First-principles data

| crystal | symmetry | method | vibrational entropy at 50 K [J/(mol K)] | vibrational entropy at 100 K [J/(mol K)] | vibrational entropy at 200 K [J/(mol K)] | vibrational entropy at 298 K [J/(mol K)] | vibrational entropy at 600 K [J/(mol K)] | vibrational entropy at 1000 K [J/(mol K)] |
|---|---|---|---|---|---|---|---|---|
| AlNiAgF6 | P-31c | r²SCAN+U | 23.4 | 65.7 | 146.7 | 214.2 | 353.7 | 464.4 |